Formula	Symmetry	Functional	Remark	Result
AgAs₃S₅	C2/m, no. 12	HSE	-	calculated band gap 0.85 eV
Na3Tl2TaSe6	C2/m	r²SCAN+rVV10	-	Ta–Se nearest-neighbor distance 2.59 Å; Na–Se nearest-neighbor distance 2.90 Å; Tl–Se nearest-neighbor distance 2.93 Å
intermetallic V₂Fe₃Al	Cmmm, no. 65	r²SCAN	-	average Bader charge of V 0.87 e; average Bader charge of Fe -1.10 e; average Bader charge of Al 1.56 e
non-crystalline Ge₀.₃As₀.₃₉Se₀.₃₁	-	r²SCAN+rVV10	a learned potential made the glass; this method failed its lab check; its conductivities tend to be low	AF thermal conductivity at 300 K 0.185 W/(m·K); α(300 K) 0.126 mm²/s